Al2MnTe4 (P-42m); r²SCAN+rVV10; formation energy -0.54 eV atom⁻¹